DFT results

formula	symmetry	case	method	remark	result
cubic CsPbI3	-	-	GW (G0W0 from PBE)	-	calculated minimum direct band gap 2.064 eV
orthorhombic NbNiTe5	Cmcm	-	r²SCAN+rVV10	-	shear modulus of elasticity 19 GPa; modulus of elasticity 48 GPa
tetragonal Nb8Ga	I4/mmm	-	PBEsol	-	lowest Γ-point phonon frequency excluding acoustic modes (imaginary reported as negative) 84.62 cm⁻¹
hexagonal Ta4AlC3(0001)/rhombohedral Ga2O3(01-12) interface, coincidence cell 2	-	-	r²SCAN+rVV10	this method failed a lab check: work of separation	work per unit area to separate the interface into two free surfaces 3.00 J m⁻²
orthorhombic LaPd4Zn	Cmmm	-4.5% biaxial strain parallel to (100), zero out-of-plane strain	PBEsol	-	electronic DOS in a window of about ±0.2 eV centered on the Fermi energy 0.363 states/eV per atom; strain energy 82.21 meV/atom; mean in-plane stress (negative in compression) -18.76 GPa
tetragonal Sc5Co4Ge	P4/mmm	-	PET-OMat-S (machine-learned potential)	-	shear modulus (VRH average) 42.38 GPa; polycrystalline Young's modulus (Hill) 112.1 GPa; elastic modulus C11 158.4 GPa; elastic modulus C12 69.46 GPa; elastic modulus C13 89.17 GPa; elastic modulus C33 133.7 GPa
monoclinic Li4Fe5Ti2O12	P2_1	-	r²SCAN+U	-	cell volume per atom 9.7 Å3/atom
hexagonal CsNiCl3	P6_3/mmc	-	r²SCAN+U+rVV10	-	ΔE to next VB (same spin) 0.00 eV
tetragonal MgZnPb2As4	I-4	uniaxial strain ∥ [100]: +1.2%	PET-OMat-S (machine-learned potential)	-	cell volume per atom 29.0 Å3/atom
M-YTaO4(010) slab	C2/c	-	r2SCAN	-	E_surf 0.80 J m⁻²
wurtzite CdSe	-	substitutional Y impurity at the Cd site	HSE06	further charges may be stable	(+1/0) CTL above the VBM 1.57 eV; donor ionization energy (+1/0) 0.02 eV
monoclinic Y2PdAg	P2_1/m	-	r2SCAN	-	reflectivity (450 nm) 43 %; reflectivity (550 nm) 53 %; reflectivity (633 nm) 55 %; reflectivity (650 nm) 56 %
CuTeCl5	C2	temperature: 300	derived from AMSET without the carriers' screening of phonons (r²SCAN's bands fitted to HSE06's, with spin-orbit coupling), and from the phonons' Boltzmann equation (r²SCAN+U+rVV10)	-	peak n-type ZT at 300 K with the calculated lattice thermal conductivity 0.27
orthorhombic Sr2Ru4Si2AsP	Amm2	under uniaxial strain of -3% in the [010] direction, other dimensions fixed	AM05	-	electronic DOS in a window of about ±0.2 eV centered on the Fermi energy 0.480 states/eV per atom; strain energy 14.77 meV/atom; applied uniaxial stress (σ > 0 for tension) -9.062 GPa
trigonal CaCd2As2	P-3m1	-	r2SCAN	-	bulk modulus 56 GPa
27R-SiC	R3m	-	r2SCAN	signs depend on the cell's orientation	piezoelectric tensor component e15 0.02 C/m2; piezoelectric tensor component e22 -0.01 C/m2; piezoelectric tensor component e31 -0.03 C/m2; piezoelectric tensor component e33 0.09 C/m2
trigonal Sr3Ga3Ge2NbO14	P321	-	r2SCAN	-	in-plane (ab) hole effective mass 17 mₑ; hole effective mass along [001] 2.1 mₑ
trigonal Ca2MgS3	P-3m1	-	r²SCAN+rVV10	-	direction-averaged hole mass mh (harmonic mean) 0.550 mₑ
tetragonal Er2PdH6	I4/mmm	-	r2SCAN	-	formation energy -0.56 eV atom⁻¹
triclinic SbPO2F6	P-1	-	r²SCAN+rVV10	-	energy separation between the two highest valence bands 0.30 eV
orthorhombic PtP2O6	Pmna	-	r2SCAN	-	electron Fröhlich parameter αe 3.34; average ħω_LO 99 meV
triclinic MgCd7S4Se4	P1	-	r2SCAN	-	cell parameter a 4.237 angstrom; b-axis lattice constant 8.087 angstrom; lattice parameter c 13.14 angstrom
Sr2CaAl2As4	C2/m	holes	HSE06+SOC	-	Seebeck coefficient (1e+18 cm⁻³ doping, 600 K) 600 uV/K; Seebeck coefficient (1e+19 cm⁻³ doping, 600 K) 404 uV/K; Seebeck coefficient (1e+20 cm⁻³ doping, 600 K) 216 uV/K; Seebeck coefficient (1e+21 cm⁻³ doping, 600 K) 68 uV/K
tetragonal Au2Ag2Ga	P4/mbm	uniaxial strain ∥ [110]: -3%	r2SCAN	-	cell volume per atom 18.5 Å3/atom